Calculations on Cd7HgS8 (Cm) with Stillinger-Weber (force field) yield a conventional cell volume of 795.9 Å³ and a number of formula units Z of 2. With DFT-HSE06, we obtain for CdSn4S5 (R-3m, no. 166) a cell volume V (hexagonal axes, Z = 3) of 711.7 Å³. With DFT-r2SCAN, we obtain for Ti8CoAu3 (P4/mmm) a volume of the unit cell of 196.1 Å³ and a number of formula units Z of 1. With DFT-PBEsol, we obtain for Ba2SrTi3O9 (Amm2, no. 38) a volume of the unit cell of 373.7 Å³ and a number of formula units Z of 2. With AFQMC, we obtain for Be2C (Fm-3m, no. 225) a unit cell volume of 81.38 Å³, a number of atoms in the cell of 12 and a volume per atom of 6.782 Å³. Calculations on LiSbS2 (Cc, no. 9) with DFT-HSE06 yield a unit cell volume of 354.4 Å³ and a number of atoms in the cell of 16. Calculations on TaMo7 (R-3m, no. 166) with PET-OMat-S (machine-learned potential) yield a cell volume (hexagonal axes, Z = 3) of 385.3 Å³ and a volume per atom of 16.05 Å³. Calculations on Au2AgSn4 (R-3m, no. 166) with r2SCAN+SOC yield a unit cell volume (hexagonal axes) of 500.9 Å³ and a number of atoms in the cell of 21. With r2SCAN+D4, we obtain for GaAlCl4 (I41/a, no. 88) a cell volume V of 633.4 Å³, a number of atoms in the cell of 24 and a volume per atom of 26.39 Å³. With DFT-PBEsol, we obtain for BaZn2Bi2 (P-3m1) a unit-cell volume of 150.7 Å³ and a number of formula units Z of 1. With r2SCAN+D3(BJ), we obtain for TaSn3S7Te (P3m1, no. 156) a unit-cell volume of 270.9 Å³ and a number of formula units Z of 1. Calculations on Mg4In5Ga (P-1) with DFT-r2SCAN yield a cell volume V of 225.5 Å³ and a number of formula units Z of 1. Calculations on YV2Al4 (I4/mmm) with DFT (LDA) yield a volume of the conventional unit cell of 223.8 Å³ and a number of atoms in the cell of 14. With r2SCAN+rVV10, we obtain for C23H18Ag2N12 (P1) a volume of the unit cell (Z = 1) of 628.1 Å³ and a volume per atom of 11.42 Å³. Calculations on K2ZrI4Br2 (I4/m) with DFT-PBEsol yield a conventional cell volume (18 atoms) of 687.5 Å³. Calculations on FeCo3Pt (P21/m, no. 11) with DFT-r2SCAN yield a unit cell volume of 120.9 Å³, a number of formula units Z of 2 and a volume per atom of 12.09 Å³. With r2SCAN+U, we obtain for AgV6O15 (P-1, no. 2) a volume of the conventional unit cell of 521.8 Å³, a number of atoms in the cell of 44 and a volume per atom of 11.86 Å³. Calculations on CaAg2Si2 (I4/mmm, no. 139) with DFT-PBEsol yield a unit cell volume (Z = 2) of 185.3 Å³. With MACE-MPA-0 (machine-learned potential), we obtain for trigonal Mg3Sb2 a cell volume V of 134.8 Å³ and a number of atoms in the cell of 5. Calculations on Ti4V20W11Ag5 (P4/mmm) with DFT-PBEsol yield a cell volume (Z = 1) of 577.6 Å³. Calculations on IrCu2Al (F-43m, no. 216) with DFT-r2SCAN yield a conventional cell volume (Z = 4) of 204.3 Å³ and a volume per atom of 12.77 Å³. With DFT-r2SCAN, we obtain for TlCuZrSe3 (Cmcm, no. 63) a unit cell volume (24 atoms) of 579.1 Å³. Calculations on Y6P5 (C2/m) with DFT-r2SCAN yield a cell volume V of 539.4 Å³ and a number of atoms in the cell of 22. Calculations on C2Cl4S2 (P21/c, no. 14) with r2SCAN+D3(BJ) yield a unit cell volume (Z = 2) of 350.5 Å³. With DFT-r2SCAN, we obtain for ScZr2Si4Te2 (I4/mmm, no. 139) a cell volume V (18 atoms) of 389.7 Å³. With r2SCAN+rVV10, we obtain for C12H7Br2N (P21, no. 4) a volume of the conventional unit cell (Z = 2) of 498.5 Å³ and a volume per atom of 11.33 Å³. With PET-OMat-S (machine-learned potential), we obtain for Lu2Fe3NiB4C2 (C222, no. 21) a volume of the conventional unit cell of 256.7 Å³ and a number of atoms in the cell of 24. Calculations on NaNbO3 (Pm-3m, no. 221) with DFT-r2SCAN yield a volume of the unit cell (5 atoms) of 61.47 Å³. With r2SCAN+D4, we obtain for AuPTe (P212121, no. 19) a cell volume V (12 atoms) of 300.0 Å³ and a volume per atom of 25.00 Å³. With DFT-HSE06, we obtain for Bi2O3 (R-3c, no. 167) a unit-cell volume (hexagonal axes, 30 atoms) of 489.9 Å³. Calculations on Ta2WNb2MoC3N3 (Cm, no. 8) with DFT-PBEsol yield a cell volume V (Z = 2) of 249.9 Å³ and a volume per atom of 10.41 Å³. With PBE+D3, we obtain for Sn2Ge5Si (C2, no. 5) a unit cell volume (16 atoms) of 422.8 Å³ and a volume per atom of 26.43 Å³.